DFT results

rhombohedral antimony in R-3m, no. 166, at 2 GPa by PBEsol -> Drude plasma frequency for light polarized in the basal plane 3.305 eV, Drude plasma frequency for light polarized along c 2.084 eV, ρ0λ averaged over transport directions 56.62 10⁻¹⁶ Ω m², basal-plane ρλ 47.58 10⁻¹⁶ Ω m², ρ0λ along c 91.33 10⁻¹⁶ Ω m²